Computed values

Within DFT-PBEsol, TbOF in P4/nmm (remark: another spin order may be lower) is found to have a net magnetic moment of 6.0 μB per formula unit.
ZrNiAs in P-62m was studied in DFT (r2SCAN), where its net moment per formula unit equals 0.00 μB.
Sc10Ge3As3 in P-62m was studied in DFT (r2SCAN), where its total spin moment per formula unit equals 0.00 μB.
Within DFT (r2SCAN), SrYbPbH2 in I4mm (remark: the magnetic order is undecided) is found to have a magnetic moment of 0.32 μB/formula unit.
Within HSEsol, Bi7Cu16TaO32 in C2 (remark: the magnetic order is undecided) is found to have a magnetic moment of 0.00 μB per formula unit.
Within DFT (r2SCAN), Co5Pd3 in P4/mmm is found to have a total spin moment of 10.74 μB per formula unit.
RaMg2(AsO4)2 in R-3 was studied in DFT (r2SCAN), where its net moment per formula unit equals 0.00 μB.
LiSrYMg3N4 in P21/m was studied in DFT (r2SCAN), where its total magnetic moment equals 0.00 μB/formula unit.
Within r2SCANh, CrNb9O7 in P4/mmm (remark: the magnetic order is undecided) is found to have a total spin moment per formula unit of 0.58 μB.
Within DFT (r2SCAN), Rb2Zn2HfS5 in Cmcm is found to have a magnetic moment per formula unit of 0.00 μB.
LiVO3 (lithium metavanadate) in C2/c was studied in PBE+U, where its total magnetic moment equals 0.00 μB per formula unit.
Within PBEsol+SOC, Cs2MnF4 in I4/mmm (remark: not the ground state) is found to have a total magnetic moment per formula unit of 5.00 μB.
Within r2SCAN+U, CaCo2O4 in P2/m is found to have a total spin moment of 0.00 μB/formula unit.
CaRu2P2 in I4/mmm was studied in DFT (r2SCAN), where its magnetic moment equals 0.00 μB/formula unit.
Cs3CuO2 in P41212 was studied in r2SCAN+U, where its total spin moment per formula unit equals 0.00 μB.
NaB3O5 (sodium triborate) in C2/c was studied in r2SCAN+rVV10, where its total spin moment equals 0.00 μB per formula unit.